Calculations on a Zr-for-Y substitution (Zr(Y)) in Ga1 S3 Y1 (Ama2, no. 40) with r²SCAN+rVV10 with HSE06 band edges (remark: further charges may be stable) yield an emission FWHM at 300 K for hole capture in charge state 0 of 0.33 eV.
With r²SCAN with HSE06 band edges, we obtain for a Ge vacancy (V(Ge)) in As1 Be2 Ge2 P3 (C2, no. 5) (remark: further charges may be stable) a spectral width of the emission at T = 300 K (e⁻ capture, initial q = +1) of 0.36 eV.
With r²SCAN with HSE06 band edges, we obtain for a Sb-for-Ge substitution (Sb(Ge)) in Ge1 O6 S2 (P2₁/c, no. 14) an emission FWHM at 300 K for hole capture in charge state -1 of 0.76 eV.
Calculations on a K-for-Ba substitution (K(Ba)) in Ba1 In2 O4 (P2₁/m, no. 11) with r²SCAN with HSE06 band edges (remark: further charges may be stable) yield a spectral width of the emission at T = 300 K (e⁻ capture, initial q = 0) of 0.57 eV.
With r²SCAN+rVV10 with HSE06 band edges, we obtain for a F-for-Se substitution (F(Se)) in Ge1 K4 Se4 (P4̄3n, no. 218) (24i position, fractional coordinates 0.1, 0.35, 0.61) (remark: further charges may be stable) an emission FWHM at 300 K for hole capture in charge state -1 of 0.48 eV.
With r²SCAN with HSE06 band edges, we obtain for an As-for-S substitution (As(S)) in P2 S6 Zn1 (C2/c, no. 15) (Wyckoff position 8f (0.15, 0.44, 0.58)) a spectral width of the emission at T = 300 K (e⁻ capture, initial q = 0) of 0.38 eV.
Calculations on a native C interstitial (Cᵢ) in rhombohedral Al₄C₃ with r²SCAN with HSE06 band edges yield a spectral width of the emission at T = 300 K (e⁻ capture, initial q = +1) of 0.54 eV.
Calculations on a Pb-for-Tl substitution (Pb(Tl)) in Dy1 Se2 Tl1 (R3̄m, no. 166) with r²SCAN+rVV10 with HSE06 band edges (remark: further charges may be stable) yield an emission FWHM at 300 K for hole capture in charge state 0 of 0.42 eV.
Calculations on Al on Si's site in HfSiO4 (I41/amd) with DD-RSH-CAM (remark: further charges may be stable) yield a spectral width of the emission at T = 300 K (e⁻ capture, initial q = 0) of 0.80 eV.
Calculations on a native Er interstitial (Erᵢ) in Cu1 Er1 S2 (Pnma, no. 62) with r²SCAN with HSE06 band edges yield an emission FWHM at 300 K for hole capture in charge state +2 of 0.33 eV.
Calculations on In on the Ca site (In(Ca)) in Ca1 F8 In2 (C2/m, no. 12) with r²SCAN with HSE06 band edges yield an emission FWHM at 300 K for hole capture in charge state 0 of 0.69 eV.
Calculations on Ba on K's site in KLiYF5 (P21/c) with r²SCAN with HSE06 band edges yield an emission FWHM at 300 K for hole capture in charge state 0 of 0.79 eV.
With r²SCAN with HSE06 band edges, we obtain for Mg on the In site (Mg(In)) in In1 Mg2 N4 Sb1 (Pmn2₁, no. 31) a spectral width of the emission at T = 300 K (e⁻ capture, initial q = 0) of 0.40 eV.
With r²SCAN with HSE06 band edges, we obtain for a N vacancy (Vac(N)) in Ca3 N3 V1 (Cmcm, no. 63) (8g (0.19, 0.62, 0.25)) an emission FWHM at 300 K for hole capture in charge state 0 of 0.34 eV.
With r²SCAN+rVV10 with HSE06 band edges, we obtain for a native Cl interstitial (Clᵢ) in double perovskite Cs₂NaErCl₆ a spectral width of the emission at T = 300 K (e⁻ capture, initial q = 0) of 0.59 eV.
With r²SCAN with HSE06 band edges, we obtain for a F-for-O substitution (F(O)) in Bi1 Ca2 O6 V1 (Cmc2₁, no. 36) (Wyck. 8b, frac. coords. 0.15 0.5 0.75) (remark: further charges may be stable) an emission FWHM at 300 K for hole capture in charge state 0 of 0.67 eV.